PBEsol+DMFT predicts that P1 Se1 V1 (space group #71) (under biaxial strain of +2.25% in the (001) plane) has a γ of 15.567 mJ/(mol K²).
PBEsol+DMFT predicts that Au1 Ni2 Zn1 (space group #139) has a γ of 11.900 mJ/(mol K²).
PBEsol+DMFT gives WPd4 (space group R-3m) a γ of 10.980 mJ/(mol K²).
PBEsol+DMFT gives Co5 P2 Y2 (space group #123) (under biaxial strain of -3% in the (001) plane) a γ of 17.631 mJ/(mol K²).